Computed values

HfTaFe4 intermetallic in P-3m1, trigonal by r²SCAN → E_f -0.2 eV/atom